| compound | space group | functional | energy above hull (E_hull) [meV per atom] | E_coh [eV atom⁻¹] | DOS(EF) [per eV per atom] | unrenormalised electronic heat capacity coefficient [mJ/(mol K²)] | ρ [g/cm^3] |
|---|---|---|---|---|---|---|---|
| Ca2Pd2Si | C2/c | r²SCAN | 29 | 4.21 | 0.50 | 5.90 | 5.12 |